Calculated properties

Crystal; Space group; Theory; Remark; Result
Pb6SiGeO2; P4/mmm; HISS; -; "conventional cell volume 241.5 Å³; number of formula units Z 1"
Sn4IrY2; Amm2; r2SCAN; -; "conventional cell volume 348.3 Å³; number of formula units Z 2"
TaRuVN3; P3; PBEsol; -; unit-cell volume (12 atoms) 122.7 Å³
CsPbIClBr; Pmmm; PBEsol; -; "conventional cell volume 208.3 Å³; number of atoms in the cell 5"
CrWMo2Pt8; I4/mmm; PBEsol; -; "volume of the unit cell 353.2 Å³; number of atoms in the cell 24"
Cd4P2I3; Pbca; r2SCAN+D3; -; "conventional cell volume (Z = 8) 2074 Å³; volume per atom 28.80 Å³"
O; C2/m; r2SCAN+D3(BJ); doubtful; "volume of the unit cell 186.3 Å³; number of atoms in the cell 16"
CF5NS2; P-1; MACE-MPA-0+D3(BJ) (machine-learned potential); -; unit cell volume (18 atoms) 263.6 Å³
Hf18Co5Sn3Si; Pm; PBE; -; "unit cell volume (27 atoms) 530.8 Å³; volume per atom 19.66 Å³"
AgIrCu2; Pmmm; vdW-DF3-opt2; -; unit-cell volume (4 atoms) 54.93 Å³
ZnLi2GeO4; Pmn21; r2SCAN+rVV10; -; "unit cell volume (Z = 2) 169.1 Å³; volume per atom 10.57 Å³"
Hf2Ag; I4/mmm; PET-MAD-S 1.6 (machine-learned potential); -; "volume of the conventional unit cell (6 atoms) 122.6 Å³; volume per atom 20.43 Å³"
RuZr2Ge2; P4/mbm; HSEsol; -; unit cell volume (Z = 2) 169.3 Å³
ZnGeN2; R3m; LDA; -; "cell volume V (hexagonal axes) 133.9 Å³; number of formula units Z 3"
VTiSc2C4; Pmmn; r2SCAN; -; cell volume (16 atoms) 175.2 Å³
Ir3Rh; I4/mmm; PBEsol; -; "cell volume 111.2 Å³; number of atoms in the cell 8"